Simulation summary

alpha-CdP₂ / r2SCAN meta-GGA / D_calc 4.13 g/cc / decomposition energy (negative if stable) -45 meV per atom / cohesive energy 2.82 eV atom⁻¹ [experiment: density 4.19 g/cm³ (α, single crystal, directly measured density)]
tetragonal KN₃ in I4/mcm, tetragonal / r²SCAN+rVV10 / D_calc 2.13 g/cc / cohesive energy 4.07 eV atom⁻¹ [experiment: density 2.038 g/cm³]